formula, symmetry, method, Ba 5p orbital occupancy per atom, occupied Ba 5p band centre relative to EF [eV], As 4s orbital occupancy per atom, occupied As 4s band centre relative to EF [eV], As 4p orbital occupancy per atom, Se 4p orbital occupancy per atom
AsBaSe₃, #33, r²SCAN+rVV10, 6.0, -12.42, 1.7, -11.40, 2.9, 4.7